DFT results

Compound	Symmetry	System	Functional	Remark	Result
scheelite yttrium niobate	-	V_Nb	DFT-HSE06	-	(+1/+2) defect level above the top of the valence band 1.16 eV; (+1/+2) defect level below the bottom of the conduction band 4.29 eV; (0/+1) defect level above the top of the valence band 2.05 eV; (0/+1) defect level below the bottom of the conduction band 3.40 eV; (-1/0) defect level above the top of the valence band 2.20 eV; (-1/0) defect level below the bottom of the conduction band 3.26 eV
2H-WS2	P63/mmc	interstitial W	DFT-HSE06	-	(-1/0) defect level above the top of the valence band 1.25 eV; (-1/0) defect level below the bottom of the conduction band 0.34 eV
m-zirconia	-	Ta_Zr	DFT-HSE06	further charges may be stable	(0/+1) defect level above the top of the valence band 4.53 eV; (0/+1) defect level below the bottom of the conduction band 0.68 eV
SnGa4Sb2Se	I-42m	V_Se	DD-RSH-CAM	-	(-2/0) defect level above the top of the valence band 0.50 eV; (-2/0) defect level below the bottom of the conduction band 0.24 eV
In5Ba2P5	Pnma	S_P, Wyck. 4c, x/a = 0.38, y/b = 0.25, z/c = 0.51	DD-RSH-CAM	-	(0/+1) defect level above the top of the valence band 0.81 eV; (0/+1) defect level below the bottom of the conduction band 0.02 eV
amorphous In2O3	-	Fe on In's site, mean over sites	DFT-HSE06	this method failed its lab check; a learned potential made the glass; often metastable	(-1/0) defect level above the top of the valence band 2.96 eV; (-1/0) defect level below the bottom of the conduction band -0.85 eV
Ga2Ag2Te3Se	C2	V_Ag	r²SCAN+rVV10 with HSE06 band edges	-	(-1/0) defect level above the top of the valence band 0.03 eV; (-1/0) defect level below the bottom of the conduction band 1.23 eV
4H-tin disulfide	-	O_S, Wyck. 2b, frac. coords. 1/3 2/3 0.38	r²SCAN+rVV10 with HSE06 band edges	-	(0/+1) defect level above the top of the valence band 0.11 eV; (0/+1) defect level below the bottom of the conduction band 2.04 eV
ScSiTe3	P-31m	V_Si	DFT-HSE06	further charges may be stable	(-2/-1) defect level above the top of the valence band 0.83 eV; (-2/-1) defect level below the bottom of the conduction band 0.41 eV
Mg2In2Se5	P-3m1	Se vacancy, site 1a at 0 0 0	DD-RSH-CAM	further charges may be stable	(+1/+2) defect level above the top of the valence band 1.81 eV; (+1/+2) defect level below the bottom of the conduction band 0.06 eV; (0/+1) defect level above the top of the valence band 1.86 eV; (0/+1) defect level below the bottom of the conduction band 0.01 eV
CuAsO4	C2/m	N on O's site, site 4i at 0.44 0 0.14	r²SCAN+rVV10 with HSE06 band edges	further charges may be stable	(+1/+2) defect level above the top of the valence band 1.25 eV; (+1/+2) defect level below the bottom of the conduction band 0.90 eV
Ta3YO9	P21/m	V_O, Wyckoff position 2e at (0.1, 0.25, 0.98)	DFT-HSE06	further charges may be stable; By its imaginary polar vibration the perfect crystal would distort at 0 K, and these numbers are for the undistorted form	(+1/+2) defect level above the top of the valence band 4.88 eV; (+1/+2) defect level below the bottom of the conduction band 0.01 eV
hexagonal boron nitride	-	Al_B-V_N	PBE0	-	(0/+1) defect level above the top of the valence band 3.12 eV
InSb2S4Cl	C2/m	In_Sb, 4i Wyckoff site with reduced coordinates (0.45, 0, 0.22)	DD-RSH-CAM	further charges may be stable	(-2/0) defect level above the top of the valence band 1.64 eV; (-2/0) defect level below the bottom of the conduction band 0.67 eV
indium monosulfide (InS)	R3m	V_In, Wyck. 3a, frac. coords. 0 0 0	DFT-HSE06	further charges may be stable	(-1/+1) defect level above the top of the valence band 0.15 eV; (-1/+1) defect level below the bottom of the conduction band 1.50 eV
Cd2HgO3	R-3m	Li_Cd	r²SCAN with HSE06 band edges	-	(-1/0) defect level above the top of the valence band 0.15 eV; (-1/0) defect level below the bottom of the conduction band 1.17 eV
magnesite (magnesium carbonate)	-	S_O	DFT-HSE06	-	(+1/+2) defect level above the top of the valence band 1.25 eV; (+1/+2) defect level below the bottom of the conduction band 5.91 eV; (0/+1) defect level above the top of the valence band 1.63 eV; (0/+1) defect level below the bottom of the conduction band 5.54 eV
SnBeAg2S4	I-4	V_Ag, Wyck. 2a, frac. coords. 0 0 0	DFT-HSE06	-	(-1/0) defect level above the top of the valence band 0.12 eV; (-1/0) defect level below the bottom of the conduction band 1.96 eV
a-AlHfO (atomic ratio Al:Hf:O = 25:12.5:62.5)	-	substitutional bismuth on the aluminum site, mean over sites	DFT-HSE06	this method failed its lab check; a learned potential made the glass	(0/+2) defect level above the top of the valence band 1.67 eV; (0/+2) defect level below the bottom of the conduction band 4.06 eV
Ba4B2ON4	Cmce	K_Ba, frac. coords [0, 0.19, 0.31], Wyckoff symbol 8f	r²SCAN with HSE06 band edges	further charges may be stable	(-1/0) defect level above the top of the valence band 0.56 eV; (-1/0) defect level below the bottom of the conduction band 3.44 eV
yttrium oxyfluoride (YOF)	Pnma	C_O	r²SCAN with HSE06 band edges	-	(+2/+4) defect level above the top of the valence band 2.72 eV; (+2/+4) defect level below the bottom of the conduction band 3.94 eV; (-2/-1) defect level above the top of the valence band 4.28 eV; (-2/-1) defect level below the bottom of the conduction band 2.38 eV
rutile germanium dioxide	P42/mnm	N_O-N_O	PBE0	the host may rearrange around N_O–N_O(+4)	(+3/+4) defect level above the top of the valence band 1.11 eV
Ga5As3S3	Pmm2	As_Ga, Wyck. 1a, frac. coords. 0 0 0	r²SCAN with HSE06 band edges	further charges may be stable	(+1/+2) defect level above the top of the valence band 0.38 eV; (+1/+2) defect level below the bottom of the conduction band 1.33 eV; (0/+1) defect level above the top of the valence band 0.87 eV; (0/+1) defect level below the bottom of the conduction band 0.84 eV
minrecordite (CaZnC2O6)	-	Ca_i	DD-RSH-CAM	further charges may be stable	(0/+1) defect level above the top of the valence band 6.29 eV; (0/+1) defect level below the bottom of the conduction band 2.68 eV
tetragonal double perovskite barium yttrium tantalate	-	K_Ba	r²SCAN with HSE06 band edges	-	(-1/0) defect level above the top of the valence band 0.71 eV; (-1/0) defect level below the bottom of the conduction band 4.36 eV
Ta4Ag2O11	R-3c	H_i	r²SCAN with HSE06 band edges	-	(-1/+1) defect level above the top of the valence band 3.26 eV; (-1/+1) defect level below the bottom of the conduction band 0.87 eV
stannite-type CZTS	-	Al_Zn	DFT-HSE06	-	(0/+1) defect level above the top of the valence band 1.14 eV; (0/+1) defect level below the bottom of the conduction band 0.02 eV
zinc gallate (ZnGa2O4)	Imma	V_Ga, Wyckoff position 4e at (0, 0.25, 0.63)	DFT-HSE06	further charges may be stable	(-3/-2) defect level above the top of the valence band 1.50 eV; (-3/-2) defect level below the bottom of the conduction band 1.87 eV
In2CdGeAs4	I-42m	C_As	r²SCAN+rVV10 with HSE06 band edges	-	(-1/0) defect level above the top of the valence band 0.02 eV; (-1/0) defect level below the bottom of the conduction band 0.45 eV
molybdenum trioxide-II	-	F_O, Wyckoff position 2e at (0.6, 0.25, 0.18)	r²SCAN+rVV10 with HSE06 band edges	further charges may be stable	(0/+1) defect level above the top of the valence band 2.13 eV; (0/+1) defect level below the bottom of the conduction band 1.16 eV
LaBa2SbO6	R-3	Mn_Sb	DFT-HSE06	further charges may be stable	(0/+2) defect level above the top of the valence band 0.51 eV; (0/+2) defect level below the bottom of the conduction band 5.34 eV; (-1/0) defect level above the top of the valence band 0.78 eV; (-1/0) defect level below the bottom of the conduction band 5.07 eV; (-2/-1) defect level above the top of the valence band 3.39 eV; (-2/-1) defect level below the bottom of the conduction band 2.46 eV
Ga2SiSe	I-42d	Mg on Ga's site	DFT-HSE06	-	(-1/0) defect level above the top of the valence band 0.58 eV; (-1/0) defect level below the bottom of the conduction band 1.18 eV